At the r²SCAN level, orthorhombic Ca3 P4 (Fdd2) shows an elastic constant (C11) of 101 GPa, an elastic constant (C12) of 30.5 GPa, an elastic constant (C13) of 25.0 GPa, an elastic constant (C22) of 100 GPa, an elastic constant (C23) of 34.2 GPa and an elastic constant (C33) of 99.9 GPa.
According to r²SCAN, CoIr2Ge4 (C2/m) has an elastic constant (C11) of 208 GPa, an elastic constant (C12) of 110 GPa, an elastic constant (C13) of 67.0 GPa, an elastic constant (C22) of 154 GPa, an elastic constant (C23) of 142 GPa and an elastic constant (C33) of 242 GPa.